Crystal & Space group & Theory & Result \\
\hline
rhombohedral gallium rhodium fluoride (GaRhF$_{6}$) & R$\bar{3}$ & hybrid DFT (HSE06) & volume of the unit cell (hexagonal axes, Z = 3) 290.9 Å³ \\
orthorhombic dipotassium fluorophosphate & Pnma & DFT (r2SCAN) & unit cell volume 451.6 Å³; number of atoms in the cell 28; volume per atom 16.13 Å³ \\
tetragonal intermetallic Lu$_{2}$RhNi & P4/mmm & hybrid DFT (HSE06) & volume of the unit cell (4 atoms) 73.54 Å³ \\
trigonal strontium calcium bromide (SrCa$_{2}$Br$_{6}$) & P$\bar{3}$1m & optB88-vdW & unit-cell volume (Z = 1) 306.1 Å³ \\